Calculated properties

r2SCAN predicts that Ca2Mg4Zn in R-3m has a volume of the conventional unit cell (hexagonal axes) of 532.1 Å³ and a number of atoms in the cell of 21.
r2SCAN+D4 predicts that Cu2LuMg in #123 has a unit cell volume (Z = 1) of 68.43 Å³.
PBEsol predicts that Co4LuYb in #119 (remark: doubtful) has a unit-cell volume of 170.0 Å³ and a number of atoms in the cell of 12.
HISS gives Ir3Re in #194 a unit-cell volume of 110.8 Å³, a number of atoms in the cell of 8 and a volume per atom of 13.85 Å³.
MACE-MPA-0 (machine-learned potential) predicts that CuAu-ordered Ga2SbAs in P-4m2 has a unit cell volume of 106.9 Å³ and a number of atoms in the cell of 4.
PBEsol gives ordered NiSi0.5Ge0.5 in #26 a volume of the conventional unit cell (8 atoms) of 99.91 Å³ and a volume per atom of 12.49 Å³.
r2SCAN predicts that GaCuNb in #38 has a volume of the unit cell of 344.6 Å³ and a number of atoms in the cell of 24.
PET-OMat-S (machine-learned potential) gives MoNb2W6Ta3 in #71 a unit cell volume (Z = 2) of 405.0 Å³ and a volume per atom of 16.88 Å³.
r2SCAN gives Ta3Mn8Al in P3m1 a conventional cell volume (Z = 1) of 164.3 Å³ and a volume per atom of 13.69 Å³.
r2SCAN+SOC gives PbTaSe2 in #194 a unit cell volume (Z = 2) of 196.9 Å³.
r2SCAN predicts that AlK2H5 in #123 has a cell volume of 123.2 Å³ and a number of atoms in the cell of 8.
r2SCAN gives SnCaN2 in #141 a conventional cell volume (16 atoms) of 213.4 Å³ and a volume per atom of 13.34 Å³.
LDA gives YPt2Pd in P4/mmm a volume of the conventional unit cell (4 atoms) of 65.21 Å³.
MACE-MPA-0 (machine-learned potential) gives Sn2O in #164 a unit-cell volume of 61.05 Å³, a number of atoms in the cell of 3 and a volume per atom of 20.35 Å³.
r2SCAN gives SnPd2Li in #225 a volume of the conventional unit cell of 249.3 Å³ and a number of atoms in the cell of 16.
HSE06 predicts that NiAg in R-3m has a cell volume V (hexagonal axes, 12 atoms) of 175.1 Å³ and a volume per atom of 14.60 Å³.
PBEsol gives MoW4N5 in #187 a conventional cell volume of 100.4 Å³ and a number of formula units Z of 1.
PBEsol gives PbSi5C6 in P-4m2 a cell volume of 136.9 Å³ and a number of formula units Z of 1.
HSE06 gives WMnBaO6 in #149 a volume of the conventional unit cell (9 atoms) of 129.2 Å³.
LDA predicts that phosphorus triiodide in #148 has a unit cell volume (hexagonal axes, 24 atoms) of 776.7 Å³ and a volume per atom of 32.36 Å³.
r2SCAN predicts that Nb2Sc4Si3C3 in #15 has a cell volume (Z = 4) of 740.6 Å³ and a volume per atom of 15.43 Å³.
EAM (force field) gives Co3Ni4Cu in P4mm a unit cell volume of 88.82 Å³ and a number of atoms in the cell of 8.
r2SCAN gives magnesium indium sulfide in #227 a cell volume V (Z = 8) of 1260 Å³.
PBEsol predicts that Ga2SSe2 in #8 has a conventional cell volume of 234.7 Å³ and a number of formula units Z of 2.
r2SCAN gives ordered Si0.5Ge0.5O2 in #82 a cell volume of 183.1 Å³ and a number of atoms in the cell of 12.
HSE06 gives Ag3Cs2I2Br3 in #12 a cell volume of 758.9 Å³ and a number of formula units Z of 2.
PBEsol gives Ti2SnO6 in C222 a unit cell volume (Z = 2) of 375.1 Å³.
r2SCAN predicts that Mn2TiGe2 in #139 has a unit cell volume (10 atoms) of 149.8 Å³.
r2SCAN predicts that CaBi2O(PO4)2 in Pnma has a cell volume V of 791.3 Å³ and a number of formula units Z of 4.
r2SCAN gives SnGa3Ni12 in #123 a cell volume V of 183.2 Å³ and a number of atoms in the cell of 16.
vdW-DF-cx gives MoMgSe4 in #15 a volume of the unit cell (24 atoms) of 592.9 Å³.
r2SCAN predicts that Hf4TaCu3Tl in Cmcm has a volume of the unit cell (Z = 4) of 668.5 Å³ and a volume per atom of 18.57 Å³.